Computed values

Q: What does SCAN+rVV10 give for SmAuO2 (space group No. 166) (remark: another spin order may be lower)?
A: The total magnetic moment per formula unit is 5.0 μB.

Q: What does r²SCAN+rVV10 give for SbAsS3 (space group No. 14)?
A: The total magnetic moment per formula unit is 0.00 μB.

Q: What does r2SCAN give for NbVO5 (space group No. 31)?
A: The total magnetic moment per formula unit is 0.00 μB.

Task: estimate the r2SCAN result for Mn4AsTe2 (space group I4/mmm).
Answer: total magnetic moment per formula unit 0.00 μB

Task: estimate the LDA result for Fe3AlN4 (space group No. 160) (remark: doubtful).
Answer: total magnetic moment per formula unit 0.00 μB

Task: estimate the r²SCAN+rVV10 result for Na2InSn (space group No. 47).
Answer: total magnetic moment per formula unit 0.00 μB

Task: estimate the r²SCANh result for LiAsO3 (space group No. 52).
Answer: total magnetic moment per formula unit 0.00 μB

Task: estimate the revTPSS result for orthorhombic IrSi.
Answer: total magnetic moment per formula unit 0.00 μB